DFT results

| Formula | Space group | Functional | Result |
|---|---|---|---|
| AlLaN₂ | P3₁21, trigonal | r2SCAN+rVV10 | unit-cell volume 174.2 Å³; number of atoms in the cell 12 |
| Ge₄Mo₃Si₄V | Imm2, orthorhombic | DFT-PBE | conventional cell volume 343.0 Å³; number of atoms in the cell 24 |
| Mo₃Ti | P4/nmm, tetragonal | DFT (LDA) | cell volume V 120.2 Å³; number of atoms in the cell 8 |
| AlAsGa₂InP₃ | Cm, monoclinic | DFT-HSE06 | unit cell volume 355.5 Å³; number of formula units Z 2; volume per atom 22.22 Å³ |
| BaPd2Ga2 | C2/c | DFT-r2SCAN | volume of the conventional unit cell (20 atoms) 446.2 Å³ |
| BiGaO₃ | R3c, rhombohedral | DFT-PBE | volume of the unit cell (hexagonal axes, 30 atoms) 379.9 Å³ |
| KSe₃Sn | P-1, triclinic | DFT-PBEsol | cell volume 310.3 Å³; number of formula units Z 2 |
| BHf₅N₄ | I4/m, tetragonal | r2SCAN+rVV10 | volume of the conventional unit cell (20 atoms) 239.0 Å³ |
| Hf₂RhTa₃ | R-3m, rhombohedral | SevenNet-l3i5 (machine-learned potential) | unit cell volume (hexagonal axes, Z = 3) 343.0 Å³ |
| FeIrV₆ | Pm-3, cubic | DFT-r2SCAN | cell volume 104.3 Å³; number of formula units Z 1; volume per atom 13.04 Å³ |
| Mn2Ni8Ga3Al2Si | R-3m | DFT-r2SCAN | cell volume (hexagonal axes) 563.0 Å³; number of atoms in the cell 48 |
| Ca₂CsKSb₂ | P4mm, tetragonal | optB88-vdW | cell volume V (6 atoms) 247.6 Å³ |
| Ba2YCu4O8 | Cmmm | revPBE+D3 | volume of the unit cell (Z = 2) 404.1 Å³; volume per atom 13.47 Å³ |
| HfSe₆SnTa | P3m1, trigonal | vdW-DF2 | conventional cell volume (9 atoms) 250.4 Å³ |
| xenon | Fm-3m, cubic | SevenNet-l3i5+D3(BJ) (machine-learned potential) | volume of the conventional unit cell (4 atoms) 249.6 Å³; volume per atom 62.40 Å³ |
| Ga₇NSb₆ | R3m, rhombohedral | PET-OMat-S (machine-learned potential) | conventional cell volume (hexagonal axes, Z = 3) 1155 Å³ |
| AcBrS | Pbca, orthorhombic | r2SCAN+rVV10 | volume of the conventional unit cell (Z = 8) 770.6 Å³ |
| Y2PtAs2 | P63/mmc | DFT-r2SCAN | unit cell volume 443.4 Å³; number of atoms in the cell 20 |
| CsHoTe₃Zn | Cmcm, orthorhombic | HSE06+D3 | volume of the conventional unit cell 802.6 Å³; number of formula units Z 4 |
| As₃Ga₆PSb₂ | Cm, monoclinic | DFT-PBEsol | unit cell volume 485.2 Å³; number of formula units Z 2 |
| AgBaSn | P6₃/mmc, hexagonal | r2SCAN+rVV10 | unit cell volume 193.7 Å³; number of atoms in the cell 6 |
| RbIr2As2 | I4/mmm | DFT-HSE06 | unit cell volume 226.9 Å³; number of formula units Z 2; volume per atom 22.69 Å³ |
| romarchite (stannous oxide) | - | PBE+D3(BJ) | volume of the conventional unit cell (4 atoms) 69.94 Å³ |
| PdPtTe₃ | R-3m, rhombohedral | r2SCAN+rVV10 | unit-cell volume (hexagonal axes, 30 atoms) 714.3 Å³; volume per atom 23.81 Å³ |